Simulation summary

Calculations on AuSn2Se (R-3m) with r²SCAN+rVV10 yield a width of the hyperbolic frequency range of 0.00 eV and a mean ε2 over 800–2500 nm (interband only, no Drude term) of 41.

Calculations on Ti5Ta2Nb (Fmm2, orthorhombic) with DFT (r2SCAN) yield a width of the hyperbolic frequency range of 0.00 eV and a mean ε2 over 800–2500 nm (interband only, no Drude term) of 49.

With DFT (r2SCAN), we obtain for MgZn2Ga (P4/mmm) a width of the hyperbolic frequency range of 0.00 eV and a mean ε2 over 800–2500 nm (interband only, no Drude term) of 28.

Calculations on Ba2AgZn2 (C2/m, monoclinic) with DFT (r2SCAN) yield a width of the hyperbolic frequency range of 0.00 eV and a mean ε2 over 800–2500 nm (interband only, no Drude term) of 39.

Calculations on CaNi5Ga7 (Imm2, orthorhombic) with DFT (r2SCAN) yield a width of the hyperbolic frequency range of 0.00 eV and a mean ε2 over 800–2500 nm (interband only, no Drude term) of 50.

Calculations on Ti3TaRh4 (Pmma, orthorhombic) with DFT (r2SCAN) yield a width of the hyperbolic frequency range of 0.00 eV and a mean ε2 over 800–2500 nm (interband only, no Drude term) of 47.

With DFT (r2SCAN), we obtain for La5NiIn2 (Pbam, orthorhombic) a width of the hyperbolic frequency range of 0.00 eV and a mean ε2 over 800–2500 nm (interband only, no Drude term) of 41.

With DFT (r2SCAN), we obtain for Y2Ni3Cu4 (Fmmm) a width of the hyperbolic frequency range of 0.00 eV and a mean ε2 over 800–2500 nm (interband only, no Drude term) of 48.

With DFT (r2SCAN), we obtain for PtCuGa (C2/m) a width of the hyperbolic frequency range of 0.00 eV and a mean ε2 over 800–2500 nm (interband only, no Drude term) of 38.

Calculations on TiBi4 (P4/mcc, tetragonal) with r²SCAN+rVV10 yield a width of the hyperbolic frequency range of 0.00 eV and a mean ε2 over 800–2500 nm (interband only, no Drude term) of 40.

With DFT (r2SCAN), we obtain for Sr2Pd4AuSb3 (P-4m2, tetragonal) a width of the hyperbolic frequency range of 0.00 eV and a mean ε2 over 800–2500 nm (interband only, no Drude term) of 23.

Calculations on La2Au4SnSb (P-3m1, trigonal) with DFT (r2SCAN) yield a width of the hyperbolic frequency range of 0.00 eV and a mean ε2 over 800–2500 nm (interband only, no Drude term) of 36.

With DFT (r2SCAN), we obtain for CaNiGa4 (Cmcm) a width of the hyperbolic frequency range of 0.00 eV and a mean ε2 over 800–2500 nm (interband only, no Drude term) of 46.

With DFT (r2SCAN), we obtain for DyCuSn (P63/mmc) a width of the hyperbolic frequency range of 0.18 eV and a mean ε2 over 800–2500 nm (interband only, no Drude term) of 29.

Calculations on Ca5Ga6 (Cmmm, orthorhombic) with DFT (r2SCAN) yield a width of the hyperbolic frequency range of 0.00 eV and a mean ε2 over 800–2500 nm (interband only, no Drude term) of 18.

Calculations on Sr2AgIn2 (Amm2, orthorhombic) with DFT (r2SCAN) yield a width of the hyperbolic frequency range of 0.00 eV and a mean ε2 over 800–2500 nm (interband only, no Drude term) of 31.

Calculations on CaCuAg (P21/c, monoclinic) with DFT (r2SCAN) yield a width of the hyperbolic frequency range of 0.00 eV and a mean ε2 over 800–2500 nm (interband only, no Drude term) of 37.

Calculations on Mg2Pt3Zn (Cmmm, orthorhombic) with DFT (r2SCAN) yield a width of the hyperbolic frequency range of 0.00 eV and a mean ε2 over 800–2500 nm (interband only, no Drude term) of 17.

With DFT (r2SCAN), we obtain for TiTa6W2 (C2/m) a width of the hyperbolic frequency range of 0.00 eV and a mean ε2 over 800–2500 nm (interband only, no Drude term) of 43.

Calculations on LaNi (Cmcm) with DFT (r2SCAN) yield a width of the hyperbolic frequency range of 0.00 eV and a mean ε2 over 800–2500 nm (interband only, no Drude term) of 30.

Calculations on YZrZn4 (Pmmm, orthorhombic) with DFT (r2SCAN) yield a width of the hyperbolic frequency range of 0.00 eV and a mean ε2 over 800–2500 nm (interband only, no Drude term) of 27.

Calculations on LaCoGa4 (Cmcm, orthorhombic) with DFT (r2SCAN) yield a width of the hyperbolic frequency range of 0.00 eV and a mean ε2 over 800–2500 nm (interband only, no Drude term) of 42.

With DFT (r2SCAN), we obtain for La3Rh4Ga4 (C2/m) a width of the hyperbolic frequency range of 0.00 eV and a mean ε2 over 800–2500 nm (interband only, no Drude term) of 41.

With DFT (r2SCAN), we obtain for YMgAl4 (P-3m1) a width of the hyperbolic frequency range of 0.00 eV and a mean ε2 over 800–2500 nm (interband only, no Drude term) of 67.

Calculations on PdPt7Bi2As2 (I4/mmm, tetragonal) with DFT (r2SCAN) yield a width of the hyperbolic frequency range of 0.00 eV and a mean ε2 over 800–2500 nm (interband only, no Drude term) of 49.

With DFT (r2SCAN), we obtain for Ca8MgPd2 (C2/m) a width of the hyperbolic frequency range of 0.00 eV and a mean ε2 over 800–2500 nm (interband only, no Drude term) of 36.

Calculations on MgPdGa (Pnma, orthorhombic) with DFT (r2SCAN) yield a width of the hyperbolic frequency range of 0.00 eV and a mean ε2 over 800–2500 nm (interband only, no Drude term) of 42.

Calculations on Rh3InSnS2 (R-3m, rhombohedral) with DFT (r2SCAN) yield a width of the hyperbolic frequency range of 0.00 eV and a mean ε2 over 800–2500 nm (interband only, no Drude term) of 26.

Calculations on SrYNi2In4 (Amm2, orthorhombic) with DFT (r2SCAN) yield a width of the hyperbolic frequency range of 0.00 eV and a mean ε2 over 800–2500 nm (interband only, no Drude term) of 31.

Calculations on Sc3Rh2Sn (P4/mmm, tetragonal) with DFT (r2SCAN) yield a width of the hyperbolic frequency range of 0.00 eV and a mean ε2 over 800–2500 nm (interband only, no Drude term) of 41.

With DFT (r2SCAN), we obtain for Sc6C2AsS3 (C2/m, monoclinic) a width of the hyperbolic frequency range of 0.00 eV and a mean ε2 over 800–2500 nm (interband only, no Drude term) of 1.0.

Calculations on Au4SiBi (Cmcm) with DFT (r2SCAN) yield a width of the hyperbolic frequency range of 0.00 eV and a mean ε2 over 800–2500 nm (interband only, no Drude term) of 46.